Task: estimate the r2SCAN+rVV10 result for La₂MnSnSe₅ (space group Cmc2₁).
Answer: bandgap pressure coefficient αP -66.8 meV/GPa, computed bandgap volume deformation potential αV 3.86 eV, computed derivative of the smallest direct gap with respect to ln V 3.32 eV, d(log moment)/d(log volume) 0.14 and bulk modulus B 57.8 GPa